crystal & space group & functional & result \\
\hline
NaLi$_{7}$O$_{4}$ & No. 166 & DFT (PBE) & unit cell volume (hexagonal axes, 36 atoms) 469.5 Å³ \\
Sc5Ta & Amm2 & DFT (r2SCAN) & unit cell volume 276.7 Å³; number of formula units Z 2 \\
ZnHgSe2 & Cmmm & DFT-LDA & volume of the unit cell (16 atoms) 418.9 Å³ \\
CsCl-type MgPd & Pm-3m & DFT-LDA & volume of the unit cell (Z = 1) 29.94 Å³ \\
Pb$_{3}$HgSeTe$_{3}$ & No. 38 & DFT (PBEsol) & cell volume 508.9 Å³; number of atoms in the cell 16 \\
Rb$_{2}$AgInBr$_{6}$ & No. 225 & DFT (PBEsol) & cell volume V (40 atoms) 1281 Å³ \\
Zr$_{4}$AuIn$_{3}$ & No. 123 & DFT (r2SCAN) & unit-cell volume 170.5 Å³; number of formula units Z 1 \\
Cs$_{2}$Ni$_{3}$In$_{5}$ & No. 191 & r2SCAN+rVV10 & volume of the unit cell (Z = 1) 342.9 Å³; volume per atom 34.29 Å³ \\
HfZrV$_{2}$Ge$_{2}$ & No. 99 & vdW-DF2 & cell volume V 106.5 Å³; number of atoms in the cell 6 \\
V$_{3}$MoSi$_{2}$Ge$_{2}$ & No. 25 & DFT (r2SCAN) & conventional cell volume 112.3 Å³; number of formula units Z 1 \\
MgSc2Cd & Fm-3m & TPSS & unit cell volume 354.2 Å³; number of formula units Z 4 \\
Al$_2$LuO$_6$Y & R32 & LAK & volume of the conventional unit cell (hexagonal axes, Z = 3) 304.8 Å³ \\
DyMn$_{6}$Ge$_{6}$ & No. 191 & DFT (r2SCAN) & unit cell volume (Z = 1) 189.0 Å³ \\
V$_{2}$Ir & No. 227 & DFT (r2SCAN) & cell volume V (24 atoms) 314.4 Å³ \\
Ag$_{2}$TeO$_{3}$ & No. 8 & DFT (r2SCAN) & conventional cell volume (12 atoms) 185.8 Å³ \\
Tl2CuAsO4 & P21 & DFT (r2SCAN) & cell volume V (Z = 2) 282.9 Å³ \\